Calculated properties

At the r²SCAN+U+rVV10 level, BaMnSc2S5 [Cmcm] shows a total spin moment per formula unit of 0.00 μB.

According to r²SCAN+rVV10, MoPd4 [R-3m, #166] has a net magnetic moment of 0.00 μB per formula unit.

According to r2SCAN, CrRuP [Pnma] has a magnetic moment of 0.00 μB per formula unit.

According to r²SCAN+rVV10, AgAsMn [P4/nmm, #129] has a total spin moment of 0.00 μB/formula unit.

According to r2SCAN, Ca2Se4Ti [P2/c, #13] has a net moment per formula unit of 0.00 μB.

At the AM05 level, NaO6Si2V pyroxene shows a magnetic moment per formula unit of 2.0 μB.

At the r²SCAN+rVV10 level, BrC2ILu2 [Cm, #8] shows a total magnetic moment of 0.00 μB per formula unit.

According to PBE, Co3Ir [Pmm2, #25] has a magnetic moment of 5.20 μB per formula unit.

According to rev-vdW-DF2, ZrMoPtSe6 [R3] (remark: another spin order may be lower) has a magnetic moment of 1.99 μB/formula unit.

At the r2SCAN level, Ta3O7F [Cmm2] shows a net magnetic moment of 0.00 μB per formula unit.

At the r²SCAN+rVV10 level, Cd3Cs2S6 [C2/c, #15] shows a net magnetic moment of 0.00 μB/formula unit.

At the r2SCAN level, La8Si5As [I-4] shows a total magnetic moment of 0.00 μB/formula unit.